formula; symmetry; functional; unit cell volume [Å³]; number of formula units Z; volume per atom [Å³]
Si2 Tc2 Y1; I4/mmm; DFT (r2SCAN); 170.7; 2; 17.07
AlB2-type MnB2; P6/mmm; SCAN; 23.46; 1; 7.820